According to HSE06, a (010)-oriented AlCu2Co surface (C2/m) (thickness t = 5.4 Å) has an average DOS within approximately ±0.2 eV of the Fermi level of 0.246 states/eV per atom and a largest on-site spin moment of 1.963 Bohr magnetons.
According to PBEsol, Ni7Rh (Fm-3m) has an average DOS within approximately ±0.2 eV of the Fermi level of 1.686 states/eV per atom, a spin polarization near EF of -62.73 %, a G_VRH of 108.8 GPa, a Hill-averaged Young's modulus of 282.0 GPa, a stiffness matrix element C11 of 321.3 GPa and a stiffness matrix element C12 of 184.4 GPa.
According to HSE06, HfPd2Ge2 (I4/mmm) has an average DOS within approximately ±0.2 eV of the Fermi level of 0.353 states/eV per atom.
According to vdW-DF3-opt2, Rh3La2Ge (R-3m) has an average DOS within approximately ±0.2 eV of the Fermi level of 0.525 states/eV per atom.
At the HSE06 level, a thin (101)-oriented layer of NiTi2 (film thickness ~14 Å, {310}-oriented with respect to the parent cubic axes, Nb in place of the outermost Ti) shows an average DOS within approximately ±0.2 eV of the Fermi level of 0.631 states/eV per atom.
According to SOGGA, Cu3Al2Co2 (I4mm) has an average DOS within approximately ±0.2 eV of the Fermi level of 0.699 states/eV per atom, a spin polarization near EF of -34.96 % and a largest on-site spin moment of 1.528 Bohr magnetons.
According to r²SCAN+D4, In3Se2 (R-3m) has an average DOS within approximately ±0.2 eV of the Fermi level of 0.247 states/eV per atom.
According to WC, AlCu4 (R-3m) has an average DOS within approximately ±0.2 eV of the Fermi level of 0.314 states/eV per atom.
According to r2SCAN, RhCu3 (Cmmm) has an average DOS within approximately ±0.2 eV of the Fermi level of 0.683 states/eV per atom, an average Fermi velocity of 4.052 10⁵ m/s, a directionally averaged bare plasma frequency of 6.023 eV and a (ρλ)_avg over directions of 7.194 10⁻¹⁶ Ω m².
At the AM05 level, Ni3Sn-type AlLa3 shows an average DOS within approximately ±0.2 eV of the Fermi level of 1.139 states/eV per atom.
At the LAK level, Al3TiZr4 (Fmmm) shows an average DOS within approximately ±0.2 eV of the Fermi level of 0.506 states/eV per atom, a spin polarization near EF of -17.98 % and a largest on-site spin moment of 1.348 Bohr magnetons.
At the WC level, Sr2Ni3 (P-3m1) shows an average DOS within approximately ±0.2 eV of the Fermi level of 0.878 states/eV per atom.
According to LAK, Lu6CN2 (C2/m) has an average DOS within approximately ±0.2 eV of the Fermi level of 0.479 states/eV per atom.
According to HSE06, AuFe4Nb5 (P4/mmm) has an average DOS within approximately ±0.2 eV of the Fermi level of 0.598 states/eV per atom, a spin polarization near EF of -3.03 % and a largest on-site spin moment of 2.357 Bohr magnetons.
Measurements on Pd3Fe (Cu3Au type, Pm-3m) at ambient pressure find an ordered moment of 2.86 μB (for Fe). At the r2SCAN level, L12 Pd3Fe (Pm-3m) (at a pressure of 2.5 GPa) shows an average DOS within approximately ±0.2 eV of the Fermi level of 0.541 states/eV per atom, a spin polarization near EF of -49.41 % and a largest on-site spin moment of 3.567 Bohr magnetons.
At the PBEsol level, Ga3Zn3Cu2 (R32) shows an average DOS within approximately ±0.2 eV of the Fermi level of 0.185 states/eV per atom.
According to optB88-vdW, Rh3Ge2 (P-3m1) has an average DOS within approximately ±0.2 eV of the Fermi level of 0.303 states/eV per atom.
At the LDA level, BaCa (R-3m) shows an average DOS within approximately ±0.2 eV of the Fermi level of 1.475 states/eV per atom and an average Fermi velocity of 2.887 10⁵ m/s.
At the BEEF-vdW level, CoNbNO (P4/nmm) shows an average DOS within approximately ±0.2 eV of the Fermi level of 0.453 states/eV per atom.
According to HSEsol, a (110)-oriented PdMoTa2 surface (P4/mmm) (thickness t = 6.9 Å) (remark: doubtful) has an average DOS within approximately ±0.2 eV of the Fermi level of 0.502 states/eV per atom.
According to PBEsol, a (101)-oriented InCo2Nb2 surface (P4/mbm) (thickness t = 8.4 Å) has an average DOS within approximately ±0.2 eV of the Fermi level of 0.972 states/eV per atom.
According to r2SCAN, Ta2ZnAl (Amm2) has an average DOS within approximately ±0.2 eV of the Fermi level of 0.432 states/eV per atom and an average Fermi velocity of 4.213 10⁵ m/s.
At the PBEsol level, a (11-20)-oriented NiFe2Mn surface (P3m1) (thickness t = 4.9 Å) (remark: doubtful) shows an average DOS within approximately ±0.2 eV of the Fermi level of 1.142 states/eV per atom, a spin polarization near EF of -31.91 % and a largest on-site spin moment of 3.559 Bohr magnetons.
At the OFR2 level, TiYO (P4/nmm) (fixed ScTiO cell) shows an average DOS within approximately ±0.2 eV of the Fermi level of 0.780 states/eV per atom.